Computed values

When V2Rh5Ge [Cmmm, No. 65] is calculated with r2SCAN, the volume of the conventional unit cell is 218.4 Å³ and the number of formula units Z is 2.